Simulation summary

Task: estimate the r2SCAN+U result for tetragonal Ba2CoF6 [I4/mmm].
Answer: elastic constant C11 133 GPa, elastic constant C12 35.0 GPa, elastic constant C13 49.2 GPa, elastic constant C33 78.9 GPa, elastic constant C44 32.3 GPa and elastic constant C66 23.8 GPa